Formula	Space group	Theory	Result
holmium orthocobaltite (HoCoO3)	Pnma	optB86b-vdW	unit cell volume (Z = 4) 203.4 Å³
Rb3NpGe2O8	C2/m	r2SCAN	unit cell volume (28 atoms) 485.8 Å³
AgGaAl2	P4/mmm	r2SCAN	cell volume V (4 atoms) 66.40 Å³
Cu3In3Sr	Pmmn	r2SCAN	volume of the conventional unit cell 284.8 Å³; number of atoms in the cell 14
Na3Sc3SnSe8	R-3m	r2SCAN+rVV10	conventional cell volume (hexagonal axes, 45 atoms) 1084 Å³
F8HgPb	P-1	r2SCAN	conventional cell volume 295.8 Å³; number of atoms in the cell 20
Se6Sn2Te	C2/m	rVV10	conventional cell volume 500.5 Å³; number of formula units Z 2; volume per atom 27.81 Å³
inverse perovskite barium lithium hydride	-	r2SCAN	volume of the conventional unit cell 63.56 Å³; number of atoms in the cell 5
Ba2K5S6Y	C2/m	PBEsol	unit cell volume 936.9 Å³; number of atoms in the cell 28
ScAl3N4	P-43m	PBEsol	unit cell volume 91.10 Å³; number of formula units Z 1
La2O17Sb2Sc2Sr5Ti4V2	I4/mmm	r2SCAN	conventional cell volume (68 atoms) 976.5 Å³; volume per atom 14.36 Å³
Rh5SiZn4	P4/mmm	r2SCAN+D3(BJ)	volume of the unit cell 129.1 Å³; number of formula units Z 1; volume per atom 12.91 Å³
CoNi2P5Y2	Ibam	PBE	conventional cell volume 593.6 Å³; number of atoms in the cell 40; volume per atom 14.84 Å³
CaCuNpSe3	Cmcm	r2SCAN	unit cell volume 585.1 Å³; number of formula units Z 4
CrN2Ti	P4/mmm	PBEsol	conventional cell volume (4 atoms) 35.69 Å³
Ti8Ru6CuAg	Fmm2	r2SCAN	conventional cell volume (64 atoms) 943.8 Å³
B2Ba2CaO6	R-3m	r2SCAN	volume of the unit cell (hexagonal axes, Z = 3) 456.4 Å³; volume per atom 13.83 Å³
MoZn2Zr3	Cmmm	r2SCAN	volume of the conventional unit cell 222.4 Å³; number of atoms in the cell 12
As5Ga3In2	Cm	r2SCAN	unit cell volume 499.1 Å³; number of formula units Z 2; volume per atom 24.95 Å³
La4Ni3Sb8	I-42m	r2SCAN+rVV10	conventional cell volume 770.7 Å³; number of formula units Z 2; volume per atom 25.69 Å³
CoTaV	Amm2	r2SCAN	cell volume 330.7 Å³; number of formula units Z 8
Ni5Pt4	C2/m	r2SCAN	unit cell volume 234.9 Å³; number of formula units Z 2
Fe2O6PbSn	R3	PBE	unit-cell volume (hexagonal axes) 371.8 Å³; number of formula units Z 3
O7S2Si4	C2	r2SCAN	volume of the conventional unit cell 428.5 Å³; number of atoms in the cell 26
diyttrium triselenide (Y2Se3)	Fddd	r2SCAN	conventional cell volume (Z = 16) 2328 Å³; volume per atom 29.10 Å³
AuF3Mn	I4/mmm	r2SCAN+U	cell volume (20 atoms) 332.2 Å³
Ag2CdGeSe2Te2	P1	r2SCAN	unit cell volume (8 atoms) 233.3 Å³
InGaAl2Se6	R3	PBEsol	cell volume V (hexagonal axes) 652.6 Å³; number of atoms in the cell 30; volume per atom 21.75 Å³
Bi4Cl4S2SeTe	Cm	rev-vdW-DF2	unit cell volume 714.3 Å³; number of formula units Z 2
UWO6	P4	r2SCAN+U	conventional cell volume 125.2 Å³; number of atoms in the cell 8
As32Be16Si15Sn	I-4	r2SCANh	unit cell volume 2435 Å³; number of formula units Z 2
SiSn7	P-43m	LDA	unit cell volume 257.7 Å³; number of formula units Z 1